DFT results

## K3NaMoWO8 (space group P3m1)
PBEsol results
volume of the conventional unit cell: 239.0 Å³
number of formula units Z: 1

## TiMoS3Se (space group P3m1)
PBE+D3(BJ) results
unit cell volume: 109.7 Å³
number of formula units Z: 1
volume per atom: 18.28 Å³

## Si3C (space group Pmn21)
GFN1-xTB (tight binding) results
conventional cell volume (Z = 2): 128.5 Å³

## Ba2ZnN2 (space group I4/mmm)
PET-OMat-S (machine-learned potential) results
unit cell volume (Z = 2): 231.7 Å³